| compound | symmetry | case | theory | remark | result |
|---|---|---|---|---|---|
| orthorhombic Cu2Ti | Cmcm, No. 63 | - | PBEsol+DMFT | - | Sommerfeld coefficient γ 4.287 mJ/(mol K²) |
| BaCuBi | P63/mmc | - | r2SCAN+rVV10 | - | hull distance 62 meV atom⁻¹; cohesion energy 3.64 eV per atom; density of states at the Fermi level 0.04 per eV per atom; γ_band 0.24 mJ/(mol K²); crystallographic density D_x 7.50 g/cm^3; spin-orbit-corrected formation energy per atom -0.655 eV per atom |
| orthorhombic Ga5Cu3Ca2 | Ibam, No. 72 | - | DFT-r2SCAN | - | hull distance 14 meV atom⁻¹; cohesion energy 3.39 eV per atom; density of states at the Fermi level 0.34 per eV per atom; γ_band 8.1 mJ/(mol K²); crystallographic density D_x 5.78 g/cm^3 |
| B2 ScAl | Pm-3m | - | r2SCAN, harmonic, at constant volume | - | C_V(298 K) from r2SCAN harmonic phonons 45.0 J/(mol K) |
| Si19.5B8.6Li7Al3.9O61.1 glass | - | - | r2SCAN+rVV10 | a learned potential made the glass | lattice vibrational entropy at 300 K 1.72 k_B per atom; zero-point energy (ZPE) 105 meV atom⁻¹ |
| tetragonal MoCrBa2O6 | I4/mmm, No. 139 | - | r2SCAN+U | - | phonon entropy S_ph(50 K) 12 J/(mol K); phonon entropy S_ph(100 K) 49 J/(mol K); phonon entropy S_ph(200 K) 135 J/(mol K); phonon entropy S_ph(298 K) 208 J/(mol K); phonon entropy S_ph(600 K) 363 J/(mol K); phonon entropy S_ph(1000 K) 485 J/(mol K) |
| (101) tetragonal VTiAs surface | P4/nmm, No. 129 | thickness t = 9.5 Å | PBEsol+DMFT | - | Sommerfeld coefficient γ 11.157 mJ/(mol K²) |
| amorphous Al67Hf17La16 oxide | - | - | r2SCAN+rVV10 | a learned potential made the glass | lattice vibrational entropy at 300 K 2.02 k_B per atom; zero-point energy (ZPE) 80.4 meV atom⁻¹ |
| tetragonal PtRh2Sc3 | P4/mmm, No. 123 | - | PBEsol+DMFT | - | Sommerfeld coefficient γ 8.478 mJ/(mol K²) |
| tetragonal Au3Ni | P4/mmm, No. 123 | -3% biaxial strain parallel to (001) | PBEsol+DMFT | - | Sommerfeld coefficient γ 8.660 mJ/(mol K²) |
| monoclinic NiZr4S8 | C2/m, No. 12 | - | PBEsol+DMFT | - | Sommerfeld coefficient γ 11.87 mJ/(mol K²) |
| orthorhombic Ga2IrCa3 | Pnma, No. 62 | - | DFT-r2SCAN | - | hull distance 32 meV atom⁻¹; cohesion energy 3.72 eV per atom; density of states at the Fermi level 0.62 per eV per atom; γ_band 8.76 mJ/(mol K²); crystallographic density D_x 4.84 g/cm^3; spin-orbit-corrected formation energy per atom -0.537 eV per atom |
| sulvanite VCu3S4 | P-43m, No. 215 | - | DFT-r2SCAN | - | Cv (T = 50 K) 40.8 J/(mol K); Cv (T = 100 K) 94.4 J/(mol K); Cv (T = 200 K) 153.6 J/(mol K); Cv (T = 298 K) 176.0 J/(mol K); Cv (T = 600 K) 192.8 J/(mol K); Cv (T = 1000 K) 196.8 J/(mol K) |
| monoclinic Ir8Rh2Co | C2/m, No. 12 | - | DFT-r2SCAN | - | hull distance 14 meV atom⁻¹; cohesion energy 6.60 eV per atom; density of states at the Fermi level 0.97 per eV per atom; γ_band 25.1 mJ/(mol K²); crystallographic density D_x 19.63 g/cm^3; spin-orbit-corrected formation energy per atom -0.013 eV per atom |
| La3Zn4Sn4 | Immm | - | DFT-r2SCAN | - | hull distance 40 meV atom⁻¹; cohesion energy 3.40 eV per atom; density of states at the Fermi level 0.35 per eV per atom; γ_band 9.0 mJ/(mol K²); crystallographic density D_x 6.99 g/cm^3; spin-orbit-corrected formation energy per atom -0.606 eV per atom |
| cubic PtIrSi | F-43m, No. 216 | - | DFT-PBEsol | - | lowest q = 0 optical phonon frequency ν_opt (minus sign if imaginary) 187.6 cm-1; average linear thermal expansion coefficient at 300 K 6.281 ppm/°C; heat-capacity-weighted average of the mode Grüneisen parameters at 300 K 1.946; C_p at 300 K 68.46 J/(mol K); S_298.15 88.32 J/(mol K) |
| tetragonal Pt9Sc2Y | P4/mmm, No. 123 | - | DFT-r2SCAN | - | hull distance 6 meV atom⁻¹; cohesion energy 6.37 eV per atom; density of states at the Fermi level 0.74 per eV per atom; γ_band 21.0 mJ/(mol K²); crystallographic density D_x 16.5 g/cm^3; spin-orbit-corrected formation energy per atom -1.056 eV per atom |
| tetragonal AlCuRhPt | P42/mmc, No. 131 | - | PBEsol+DMFT | - | Sommerfeld coefficient γ 3.952 mJ/(mol K²) |
| orthorhombic V2MnO5 | Cmcm, No. 63 | - | r2SCAN+U | - | phonon entropy S_ph(50 K) 4.8 J/(mol K); phonon entropy S_ph(100 K) 26.4 J/(mol K); phonon entropy S_ph(200 K) 84.8 J/(mol K); phonon entropy S_ph(298 K) 138.4 J/(mol K); phonon entropy S_ph(600 K) 256.8 J/(mol K); phonon entropy S_ph(1000 K) 353.6 J/(mol K) |
| hexagonal SnCoHf | P-62m, No. 189 | - | DFT-r2SCAN | - | hull distance 13 meV atom⁻¹; cohesion energy 5.16 eV per atom; density of states at the Fermi level 0.21 per eV per atom; γ_band 1.47 mJ/(mol K²); crystallographic density D_x 11.44 g/cm^3; spin-orbit-corrected formation energy per atom -0.379 eV per atom |
| orthorhombic Nb2TiUO10 | Fddd, No. 70 | - | DFT-r2SCAN | - | Cv (T = 50 K) 46 J/(mol K); Cv (T = 100 K) 122 J/(mol K); Cv (T = 200 K) 216 J/(mol K); Cv (T = 298 K) 265 J/(mol K); Cv (T = 600 K) 321 J/(mol K); Cv (T = 1000 K) 337 J/(mol K) |
| tetragonal InCaN | P4/nmm, No. 129 | - | DFT-r2SCAN | - | hull distance 63 meV atom⁻¹; cohesion energy 3.78 eV per atom; density of states at the Fermi level 0.12 per eV per atom; γ_band 0.84 mJ/(mol K²); crystallographic density D_x 5.12 g/cm^3 |
| tetragonal InAuNi2 | P4/mmm, No. 123 | - | PBEsol+DMFT | - | Sommerfeld coefficient γ 3.476 mJ/(mol K²) |
| Sn15.9Ge8.9W5.4Al1.6O68.2 glass | - | - | r2SCAN+rVV10 | a learned potential made the glass | lattice vibrational entropy at 300 K 2.36 k_B per atom; zero-point energy (ZPE) 73.9 meV atom⁻¹ |
| tetragonal RhWNb2 | P4/mmm, No. 123 | - | DFT-r2SCAN | - | hull distance 62 meV atom⁻¹; cohesion energy 6.79 eV per atom; density of states at the Fermi level 0.82 per eV per atom; γ_band 7.68 mJ/(mol K²); crystallographic density D_x 11.95 g/cm^3; spin-orbit-corrected formation energy per atom -0.207 eV per atom |
| Al15.4Ti12.9Hf7.5O64.1 glass | - | - | r2SCAN+rVV10 | a learned potential made the glass | lattice vibrational entropy at 300 K 1.90 k_B per atom; zero-point energy (ZPE) 80.2 meV atom⁻¹ |
| tetragonal Ni5Co | P4/mmm, No. 123 | +1.5% biaxial strain parallel to (001) | PBEsol+DMFT | - | Sommerfeld coefficient γ 123.00 mJ/(mol K²) |
| In26.8Ge11O62.2 glass | - | - | r2SCAN+rVV10 | a learned potential made the glass | lattice vibrational entropy at 300 K 2.55 k_B per atom; zero-point energy (ZPE) 66.2 meV atom⁻¹ |
| monoclinic YPb2SbO6 | C2/c, No. 15 | - | DFT-r2SCAN | - | phonon entropy S_ph(50 K) 35 J/(mol K); phonon entropy S_ph(100 K) 91 J/(mol K); phonon entropy S_ph(200 K) 189 J/(mol K); phonon entropy S_ph(298 K) 266 J/(mol K); phonon entropy S_ph(600 K) 422 J/(mol K); phonon entropy S_ph(1000 K) 545 J/(mol K) |
| monoclinic PdMgP | P21/m, No. 11 | - | DFT-r2SCAN | - | hull distance 53 meV atom⁻¹; cohesion energy 3.72 eV per atom; density of states at the Fermi level 0.42 per eV per atom; γ_band 2.97 mJ/(mol K²); crystallographic density D_x 5.71 g/cm^3 |
| trigonal Al2AgNi3Hf2 | P3m1, No. 156 | - | DFT-r2SCAN | - | hull distance 81 meV atom⁻¹; cohesion energy 5.09 eV per atom; density of states at the Fermi level 0.26 per eV per atom; γ_band 4.88 mJ/(mol K²); crystallographic density D_x 9.49 g/cm^3; spin-orbit-corrected formation energy per atom -0.501 eV per atom |
| (110) tetragonal Pt2Nb surface | I4/mmm, No. 139 | thickness t = 4.8 Å | PBEsol+DMFT | - | Sommerfeld coefficient γ 5.745 mJ/(mol K²) |